Calculated properties

Q: What does HSE06 give for a silicon–titanium defect pair (Si_Zr–Ti_Zr) in monoclinic ZrO₂?
A: The pairing energy for (Si_Zr-Ti_Zr)⁺ formed from Si_Zr⁺ + Ti_Zr⁰ (isolated defects minus complex) is 0.35 eV, the pairing energy for (Si_Zr-Ti_Zr)⁰ formed from Si_Zr⁰ + Ti_Zr⁰ (isolated defects minus complex) is 0.30 eV and the pairing energy for (Si_Zr-Ti_Zr)⁻ formed from Si_Zr⁰ + Ti_Zr⁻ (isolated defects minus complex) is 0.38 eV.

Task: estimate the r2SCAN result for Ca2MgAsN (space group P4/mmm).
Answer: opaque-surface solar absorptance α_sol 72 %, T_lum (film thickness 10 nm) 64 %, hyperbolic bandwidth 0.00 eV and interband ε2 averaged over 800–2500 nm 2.3

Q: What does r2SCAN give for monoclinic Al₃Zn₂Ba₄ (space group C2/m)?
A: The formation enthalpy is -0.21 eV per atom.

Task: estimate the HSE06 result for a nitrogen–selenium defect pair (N_As–Se_As) in zinc-blende GaAs (remark: the host may rearrange around N_As–Se_As(-1); shallow levels aren't counted).
Answer: minimum stable charge -1 e

Task: estimate the r2SCAN result for the (100) surface of SrCaGe (space group P4/nmm) (17.1 Å film).
Answer: E_vac − E_CBM 2.48 eV

Task: estimate the r2SCAN result for SrSc2Zn9 (space group R-3m).
Answer: (ρλ)_max (worst transport axis) 18.6 ×10⁻¹⁶ Ω m²

Task: estimate the HSE06 result for tetragonal Zn₂LaMg₂ (space group I4/mmm) (-3% biaxial strain parallel to (110)) (remark: doubtful).
Answer: ΔE vs. the undeformed cell 14.81 meV/atom

Q: What does r2SCAN give for monoclinic VBaN₃ (space group P2₁/m)?
A: The Ba 5d projected DOS at the Fermi level (states/eV per Ba atom) is 0.010, the V 3d projected DOS at the Fermi level (states/eV per V atom) is 0.16 and the N 2p projected DOS at the Fermi level (states/eV per N atom) is 0.014.

Task: estimate the r²SCAN+rVV10 result for R-3m Bi(0001) on Fm-3m ThO2(111).
Answer: shortest interfacial contact distance 3.16 Å and dipole-induced potential shift at the interface 0.23 eV

Task: estimate the r²SCAN+rVV10 result for monoclinic ThPbTl₂S₄ (space group P2/m).
Answer: electric field gradient Vzz at Pb 7.12 ×10²¹ V/m², quadrupole asymmetry parameter for lead 0.22, electric field gradient Vzz at Th 17.9 ×10²¹ V/m², quadrupole asymmetry parameter for thorium 0.58, Th NQCC (absolute value) 1346 MHz and highest ν_NQR(Th) 382 MHz

Task: estimate the r2SCAN result for the hexagonal Nb₂Sr₄O₉(0001) surface (space group P6₃/m) (outermost layer a half-occupied layer of Sr, subsurface 3 O).
Answer: surface energy 0.80 J/m^2

Task: estimate the PBEsol result for Cd2Mg2STe3 (space group P3m1).
Answer: V/N 31.0 Å³/atom